DFT results

Calculations on orthorhombic Hf3RuIr2 (#65) with DFT (r2SCAN) yield a net magnetization of 0.057 T and an electron spin polarisation at εF of 15 %.